DFT results

Ti3CAsN (No. 164) by DFT-r2SCAN => unit cell volume 143.0 Å³, number of atoms in the cell 12
Au2In (No. 194) by vdW-DF-C09 => cell volume 113.1 Å³, number of formula units Z 2
CaNbB4 (P6/mmm) by r2SCAN+SOC => volume of the conventional unit cell 62.69 Å³, number of formula units Z 1
TiPt3Si3Ge (No. 6) by MACE-MPA-0 (machine-learned potential) => unit cell volume 125.1 Å³, number of formula units Z 1